Simulation summary

[DFT-r2SCAN] monoclinic Mg2Sn4Sr3 [C2/m, no. 12]: states at the Fermi level per eV per atom of its element (Sr 4d) = 0.20, states at the Fermi level per eV per atom of its element (Sn 5s) = 0.030, states at the Fermi level per eV per atom of its element (Sn 5p) = 0.24
[DFT-HSE06] CdHfN2 [I41/amd]: formation energy = -0.8 eV per atom
[DFT-r2SCAN] hexagonal BaPd2 [P6/mmm, no. 191] (remark: without LO-TO splitting): highest zone-center phonon frequency = 203 cm⁻¹
[MS0] In2Al3P5 [C2], Ge substituting for In, 1 in 6 (remark: doubtful: it includes the strain energy of another functional's geometry): substitution energy = 1.5 eV